Computed values

| crystal | space group | theory | result |
|---|---|---|---|
| cubic cesium tin iodide | Pm-3m | r²SCAN+rVV10 | stiffness coefficient c11 46.8 GPa; stiffness coefficient c12 5.2 GPa; stiffness coefficient c44 5.6 GPa |
| hexagonal AsLaRh | P63/mmc | r2SCAN meta-GGA | stiffness coefficient c11 174 GPa; stiffness coefficient c12 140 GPa; stiffness coefficient c13 66.0 GPa; stiffness coefficient c33 133 GPa; stiffness coefficient c44 30.1 GPa |
| monoclinic Cu3Ga2O18Se6 | P21/c | r2SCAN meta-GGA | stiffness coefficient c46 -1.3 GPa |
| triclinic MnNi3O12Y4 | P-1 | r²SCAN+U | stiffness coefficient c44 114 GPa; stiffness coefficient c55 86.7 GPa; stiffness coefficient c66 99.1 GPa; stiffness coefficient c14 -2.4 GPa; stiffness coefficient c15 -0.3 GPa; stiffness coefficient c16 -1.0 GPa |
| HfZrCo | Ima2 | r2SCAN meta-GGA | stiffness coefficient c44 43.6 GPa; stiffness coefficient c55 36.2 GPa; stiffness coefficient c66 35.8 GPa |
| 1T-HfTe2 | P-3m1 | r²SCAN+rVV10 | stiffness coefficient c11 83.7 GPa; stiffness coefficient c12 16.1 GPa; stiffness coefficient c13 9.0 GPa; stiffness coefficient c33 35.8 GPa; stiffness coefficient c44 13.5 GPa; stiffness coefficient c14 -3.9 GPa |
| monoclinic P2S6SbTl | P21 | r²SCAN+rVV10 and r²SCAN | stiffness coefficient c46 3.1 GPa |
| Ba5La3Te8 | R-3m | r²SCAN+rVV10 | stiffness coefficient c11 70.3 GPa; stiffness coefficient c12 21.0 GPa; stiffness coefficient c13 33.3 GPa; stiffness coefficient c33 59.9 GPa; stiffness coefficient c44 36.4 GPa; stiffness coefficient c14 -16.8 GPa |